We ran optB86b-vdW on AgCsS in Cmcm, No. 63 and found that its unit-cell volume is 388.0 Å³, its number of atoms in the cell is 12 and its volume per atom is 32.33 Å³. We ran DFT-r2SCAN on KN2Nb in Pna2_1, No. 33 and found that its unit-cell volume (Z = 4) is 295.4 Å³ and its volume per atom is 18.46 Å³. We ran DFT-r2SCAN on Al3Hf2Os in P6_3/mmc, No. 194 and found that its unit-cell volume is 200.0 Å³, its number of atoms in the cell is 12 and its volume per atom is 16.67 Å³. When Fe3Ni in P2/m, No. 10 is calculated with DFT-PBEsol, the unit-cell volume is 44.03 Å³ and the number of atoms in the cell is 4. When Al6Nb4RhRu in P-3m1, No. 164 is calculated with PET-MAD-S 1.6 (machine-learned potential), the unit-cell volume is 184.2 Å³ and the number of atoms in the cell is 12. When Mg5NbRh6 in Cmmm, No. 65 is calculated with DFT-r2SCAN, the unit-cell volume (Z = 2) is 357.6 Å³. When double perovskite BYNO is calculated with DFT-PBE, the unit-cell volume is 617.5 Å³, the number of formula units Z is 4 and the volume per atom is 15.44 Å³. We ran r2SCAN+rVV10 on TbTe5Tl4 in C2/m, No. 12 and found that its unit-cell volume (Z = 2) is 673.2 Å³ and its volume per atom is 33.66 Å³.